Computed values

DFT (PBEsol) gives Ba3Ga2Ge2 in Immm a Debye temperature derived from elastic moduli of 215.2 K.
DFT (PBEsol) predicts that MgY2Zn in Fm-3m has a Debye temperature derived from elastic moduli of 273.2 K.
DFT (PBEsol) gives Cd2MgS3 in Cc a Debye temperature derived from elastic moduli of 244.7 K.
DFT (PBEsol) gives WPdNi2 in I-4m2 a Debye temperature derived from elastic moduli of 397.8 K.
DFT (PBEsol) gives WNi2Cu in P4/mmm a Debye temperature derived from elastic moduli of 400.5 K.
DFT (PBEsol) predicts that NbRuCoGa in F-43m has a Debye temperature derived from elastic moduli of 360.4 K.
SevenNet-0 (machine-learned potential) predicts that Pt2Cu3Au3 in Pm (Pm atomic arrangement with 43% mixed pairs) has a Debye temperature derived from elastic moduli of 173.3 K.
DFT (PBEsol) predicts that MgAgNiAl in F-43m has a Debye temperature derived from elastic moduli of 354.7 K.
DFT (PBEsol) predicts that Sc2HfS4 in Cmmm has a Debye temperature derived from elastic moduli of 412.7 K.
DFT (PBEsol) gives ordered TaGe0.5Si1.5 in P4mm a Debye temperature derived from elastic moduli of 526.2 K.
DFT (PBEsol) predicts that SrCaMgGa in F-43m has a Debye temperature derived from elastic moduli of 259.6 K.
SevenNet-0 (machine-learned potential) predicts that Nb2V2CrMoAl2 in Pm (periodic 1/1 multilayer) has a Debye temperature derived from elastic moduli of 400.5 K.
DFT (PBEsol) predicts that Hf3N4 in Pnma has a Debye temperature derived from elastic moduli of 437.2 K.
DFT (PBEsol) gives Li2NbPO6 in R-3 a Debye temperature derived from elastic moduli of 890.5 K.
DFT (PBEsol) predicts that V5Pt in C2/m has a Debye temperature derived from elastic moduli of 422.7 K.
DFT (PBEsol) predicts that TiNb5N3 in Cm has a Debye temperature derived from elastic moduli of 586.5 K.
r2SCAN meta-GGA predicts that CsGeH3 in R3m has a Debye temperature derived from elastic moduli of 123.9 K.
r2SCAN meta-GGA gives La3Al2In4 in C2/m a Debye temperature derived from elastic moduli of 257.1 K.
r2SCAN meta-GGA predicts that RaBi2O6 in P-31m has a Debye temperature derived from elastic moduli of 256.0 K.
DFT (PBEsol) gives V2Al in I4/mmm a Debye temperature derived from elastic moduli of 598.3 K.
SG4 predicts that KYTe2 in P-3m1 has a Debye temperature derived from elastic moduli of 194.8 K.
DFT (PBEsol) predicts that NbV2Mo in F-43m has a Debye temperature derived from elastic moduli of 296.9 K.
DFT (PBEsol) predicts that MgAg2GeS4 in I-4 has a Debye temperature derived from elastic moduli of 242.9 K.
DFT (PBEsol) predicts that Ta2WAl9 in Fmmm has a Debye temperature derived from elastic moduli of 498.5 K.
DFT (PBEsol) gives ScIrSn in F-43m a Debye temperature derived from elastic moduli of 244.3 K.
DFT (PBEsol) predicts that HfSiS4 in I4_1/amd has a Debye temperature derived from elastic moduli of 384.6 K.
PET-MAD-S 1.6 (machine-learned potential) predicts that ordered Ga0.2In0.8As in Cm has a Debye temperature derived from elastic moduli of 247.2 K.
PBEsol+D3 predicts that K2AuH5 in I4mm has a Debye temperature derived from elastic moduli of 196.9 K.
MACE-MPA-0 (machine-learned potential) predicts that Mn2Fe7Co in P1 has a Debye temperature derived from elastic moduli of 464.9 K.
DFT (PBEsol) gives ordered MgS0.5Se0.25Te0.25 in Cm a Debye temperature derived from elastic moduli of 250.0 K.
DFT (PBEsol) gives CdVPd2 in P4/mmm a Debye temperature derived from elastic moduli of 351.4 K.
DFT (PBEsol) predicts that Sr4Rh3P in Pmm2 has a Debye temperature derived from elastic moduli of 218.5 K.